Calculations on HfZrCoSi2 [C2/m] with DFT (r2SCAN) yield a conventional cell volume of 312.1 Å³ and a number of formula units Z of 4.

With r²SCAN+rVV10, we obtain for Y6RuI10 [P-1] a conventional cell volume of 625.6 Å³, a number of atoms in the cell of 17 and a volume per atom of 36.80 Å³.

With SevenNet-l3i5 (machine-learned potential), we obtain for BaCaRu2O6 [P4/mmm] a conventional cell volume of 127.2 Å³, a number of atoms in the cell of 10 and a volume per atom of 12.72 Å³.

With HSE06+D3, we obtain for In4Sb2Se9 [P2_1/m] a conventional cell volume (Z = 2) of 768.0 Å³.

With DFT (r2SCAN), we obtain for NaLi3H8N4 [C2] a conventional cell volume of 285.3 Å³ and a number of atoms in the cell of 32.

Calculations on Sr2Pd4Sn3 [P-62m] with DFT (r2SCAN) yield a conventional cell volume (36 atoms) of 826.2 Å³ and a volume per atom of 22.95 Å³.

Calculations on MgGeTeO6 [P312] with hybrid DFT (HSE06) yield a conventional cell volume (Z = 1) of 97.29 Å³.

Calculations on ZrRhNiCu [Pmmm] with SG4 yield a conventional cell volume of 55.23 Å³, a number of atoms in the cell of 4 and a volume per atom of 13.81 Å³.

With DFT (r2SCAN), we obtain for CaAu2O4 [I4_1/a] a conventional cell volume (28 atoms) of 364.0 Å³.

With DFT-PBEsol, we obtain for LiYSeTe [R3m] a conventional cell volume (hexagonal axes) of 297.0 Å³ and a number of atoms in the cell of 12.

With PET-OMAD-S+D3(BJ) (machine-learned potential), we obtain for ordered AlAs0.25Sb0.75 [Pmm2] a conventional cell volume of 212.6 Å³, a number of atoms in the cell of 8 and a volume per atom of 26.57 Å³.

With hybrid DFT (HSE06), we obtain for Ti5Pb [Cmmm] a conventional cell volume (12 atoms) of 217.3 Å³.

With DFT (r2SCAN), we obtain for Y3RuPd2 [P4/mmm] a conventional cell volume of 124.4 Å³ and a number of atoms in the cell of 6.

With EAM (force field), we obtain for L12-ordered Pt3Ni a conventional cell volume of 55.49 Å³, a number of formula units Z of 1 and a volume per atom of 13.87 Å³.

With r²SCAN+D3(BJ), we obtain for zinc-blende boron phosphide a conventional cell volume (8 atoms) of 92.36 Å³.

Calculations on GaB4AsSb4 [Cm] with PET-OMAD-S (machine-learned potential) yield a conventional cell volume of 371.4 Å³ and a number of formula units Z of 2.